Simulation summary

* AgAuSn4 (P2/m): r2SCAN energy above the hull (EAH) 96 meV per atom, crystal binding energy relative to isolated atoms 3.17 eV per atom, total DOS at the Fermi energy 0.43 per eV per atom, γ_band 6.00 mJ/(mol K²), calculated density 8.50 g cm⁻³, formation enthalpy with spin-orbit coupling 0.047 eV per atom